formula & space group & method & net magnetic moment [μB/formula unit] \\
\hline
SrLaNiO4 & I4mm, #107 & r²SCAN & 0.00 \\
Cs2LiFeC6N6 & Fm-3m, #225 & r²SCAN & 1.00 \\